Q: What does HSE06 give for the neutral Va(Nb) defect in VNbO₄ (vanadium niobium oxide) in Pmma (24-atom cell)?
A: The D(E) averaged from about 0.4 eV below to about 0.4 eV above EF is 0.030 states/eV per atom, the spin polarization near the Fermi level is 99.21 %, the total magnetic moment per cell is 3 μ_B and the maximum site-projected spin moment is 0.870 μ_B.

Q: What does rVV10 give for the neutral v(S) defect (next to 2 Nb and 1 Ta) in Ta₂NbMoS₈ (tantalum niobium molybdenum sulfide) in Pmm2 (24-atom cell)?
A: The D(E) averaged from about 0.4 eV below to about 0.4 eV above EF is 0.454 states/eV per atom.

Task: estimate the GAM result for Ta5Al3 in Cmmm.
Answer: D(E) averaged from about 0.4 eV below to about 0.4 eV above EF 0.567 states/eV per atom

Task: estimate the r2SCAN+SOC result for intermetallic Er₂Ir₃Ga in R-3m.
Answer: D(E) averaged from about 0.4 eV below to about 0.4 eV above EF 1.116 states/eV per atom, maximum site-projected spin moment 2.810 μ_B and maximum absolute m_orb over all atomic sites 0.956 μ_B

Task: estimate the r2SCAN result for Ni12AlSi3 in P4/mmm (+1.5% uniaxial strain along [001]).
Answer: D(E) averaged from about 0.4 eV below to about 0.4 eV above EF 0.733 states/eV per atom, elastic strain energy 1.483 meV/atom and uniaxial tensile stress (negative in compression) 3.161 GPa

Q: What does HSE06 give for the neutral Hᵢ defect in Cu₆InSi (copper indium silicide) in Pmm2 (32-atom cell)?
A: The D(E) averaged from about 0.4 eV below to about 0.4 eV above EF is 0.212 states/eV per atom.

Task: estimate the BEEF-vdW result for TaPtSe₄ (tantalum platinum selenide) in P-3m1 (1 + 1 superlattice) (remark: doubtful: it relaxed to a cell whose proportions differ from the given one's by over 8%).
Answer: D(E) averaged from about 0.4 eV below to about 0.4 eV above EF 0.328 states/eV per atom

Q: What does PBEsol give for Pd₃AgCuAu₃In₄ in P3m1?
A: The D(E) averaged from about 0.4 eV below to about 0.4 eV above EF is 0.322 states/eV per atom.

Task: estimate the r2SCAN+rVV10 result for TiMo₃S₂Te₆ in P3m1.
Answer: D(E) averaged from about 0.4 eV below to about 0.4 eV above EF 0.263 states/eV per atom

Task: estimate the r2SCAN result for V4NO in I41md (on the lattice of Ti4NO).
Answer: D(E) averaged from about 0.4 eV below to about 0.4 eV above EF 0.962 states/eV per atom

Q: What does LDA give for intermetallic IrCo₂Al₃ in P4/mmm?
A: The D(E) averaged from about 0.4 eV below to about 0.4 eV above EF is 0.420 states/eV per atom and the maximum site-projected spin moment is 0.001 μ_B.

Q: What does PBEsol give for PuFe₂Si₂ (plutonium iron silicide) in I4/mmm (remark: not the ground state)?
A: The D(E) averaged from about 0.4 eV below to about 0.4 eV above EF is 2.131 states/eV per atom and the maximum site-projected spin moment is 4.554 μ_B.